Computed values

Task: estimate the GGA-PBE result for MgCr₂Ge₂ (space group I4/mmm).
Answer: magnetic moment per formula unit 0.00 μB

Q: What does GGA-PBEsol give for Mn₃PtCo₂Sb₃ (space group P3m1) (remark: another spin order may be lower)?
A: The total spin moment is 10.04 μB per formula unit.

Q: What does optB86b-vdW give for Rb₃O (space group P6₃/mcm)?
A: The total magnetization per formula unit is 0.00 μ_B.

Task: estimate the GGA-PBEsol result for CeB₄ (space group P4/mbm).
Answer: total magnetic moment per formula unit 0.00 μB

Q: What does r²SCAN+rVV10 give for Cs₂RbScCl₆ (space group P2₁/c)?
A: The total magnetic moment is 0.00 μB per formula unit.

Task: estimate the GGA-PBE result for Li2TcO3 (space group C2/m).
Answer: magnetic moment per formula unit 0.00 μB

Q: What does GGA-PBEsol give for HfWCu₄ (space group F4̄3m) (remark: another spin order may be lower)?
A: The total spin moment is 0.97 μB/formula unit.

Task: estimate the r²SCAN result for BaV₂Sb₂ (space group Pnma).
Answer: net magnetic moment 6.0 μB/formula unit

Q: What does PBE+U give for InMnO₃ (space group P6₃/mmc) (remark: not the ground state)?
A: The magnetic moment is 4.0 μB per formula unit.

Q: What does GGA-PBE give for β-CsCrI₃?
A: The total spin moment is 0.00 μB per formula unit.

Task: estimate the LDA (VWN) result for UPTe (space group I4/mmm) (remark: other calculations of this phase find no net moment).
Answer: magnetic moment per formula unit 1.43 μB

Task: estimate the r²SCAN+rVV10 result for RbCdPO₄ (space group P6₃).
Answer: total spin moment 0.00 μB per formula unit